DFT results

With DFT (PBE), we obtain for WAl (Cmm2) a unit cell volume (Z = 6) of 189.5 Å³.
Calculations on Mo2W (Fmmm) with EAM (force field) yield a unit cell volume of 189.1 Å³ and a number of atoms in the cell of 12.
With EAM (force field), we obtain for Fe3Pt2Co3 (P-4m2) a unit cell volume of 94.85 Å³ and a number of atoms in the cell of 8.
With DFT (PBEsol), we obtain for Sc2Ba2O5 (P4/mmm) a unit cell volume of 138.0 Å³ and a number of formula units Z of 1.
With HSE06+D3, we obtain for Sr2Si (Pnma) a unit cell volume (12 atoms) of 373.8 Å³.
Calculations on CrSe2 (Pa-3) with rev-vdW-DF2 yield a unit cell volume of 221.1 Å³, a number of formula units Z of 4 and a volume per atom of 18.43 Å³.
Calculations on Ge6S5Se (C2/m) with DFT (PBEsol) yield a unit cell volume of 466.1 Å³, a number of atoms in the cell of 24 and a volume per atom of 19.42 Å³.
With MACE-MPA-0 (machine-learned potential), we obtain for Zr2HfGeSi2N8 (Cm) a unit cell volume (Z = 2) of 336.0 Å³.
With r2SCAN meta-GGA, we obtain for SrRhP (P21/c) a unit cell volume (Z = 4) of 258.8 Å³ and a volume per atom of 21.57 Å³.
With r2SCAN meta-GGA, we obtain for AgPdO5As (C2/c) a unit cell volume (Z = 4) of 393.0 Å³.
Calculations on Cs2Pt3Se5 (R-3m) with HSEsol yield a unit cell volume (hexagonal axes) of 907.5 Å³ and a number of formula units Z of 3.
With r2SCAN+D4, we obtain for HgCuSBr (Pmma) a unit cell volume (Z = 4) of 378.4 Å³ and a volume per atom of 23.65 Å³.
With r2SCAN+rVV10, we obtain for LuDyCs2Se2S2 (Pm) a unit cell volume (Z = 1) of 235.9 Å³ and a volume per atom of 29.49 Å³.
With r2SCAN meta-GGA, we obtain for GaCsTeS (Cc) a unit cell volume of 597.6 Å³ and a number of atoms in the cell of 16.
Calculations on SnNb2GeO8 (Cmm2) with DFT (PBEsol) yield a unit cell volume of 288.0 Å³ and a number of formula units Z of 2.
With r2SCAN meta-GGA, we obtain for ZnK4P2 (R-3m) a unit cell volume (hexagonal axes) of 711.1 Å³ and a number of formula units Z of 3.